Calculated properties

According to r²SCAN+U, BaUNbO6 (space group P-31c) has an energy above hull of 32 meV/atom and a density of 6.13 g/cm³. At the r²SCAN+rVV10 level, C26H28N6O4S2 (space group #2) shows an energy above hull of 217 meV/atom, a cohesive energy of 4.87 eV/atom and a density of 1.51 g/cm³. According to r²SCAN+U, LaCeAl2O6 (space group R32) has an energy above hull of 0.0 meV/atom and a density of 6.58 g/cm³. According to r2SCAN meta-GGA, Na2PuSe2S (space group #12) has an energy above hull of 3 meV/atom, a cohesive energy of 3.84 eV/atom, a density of 5.32 g/cm³ and a formation energy with spin-orbit coupling of -1.615 eV/atom. According to r²SCAN+rVV10, ScAlTe3 (space group #40) has an energy above hull of 18 meV/atom, a cohesive energy of 4.06 eV/atom, a density of 4.52 g/cm³ and a formation energy with spin-orbit coupling of -0.956 eV/atom. At the r²SCAN+rVV10 level, KAgMgBr4 (space group P21/m) shows an energy above hull of 77 meV/atom, a cohesive energy of 3.05 eV/atom and a density of 3.92 g/cm³. According to r²SCAN+rVV10, RaPb2(CO3)2F2 (space group #166) has an energy above hull of 0.0 meV/atom, a cohesive energy of 5.41 eV/atom, a density of 7.29 g/cm³ and a formation energy with spin-orbit coupling of -2.117 eV/atom. According to r²SCAN+rVV10, EuYbI4 (space group #10) has an energy above hull of 8 meV/atom, a cohesive energy of 3.53 eV/atom, a density of 5.59 g/cm³ and a formation energy with spin-orbit coupling of -1.752 eV/atom.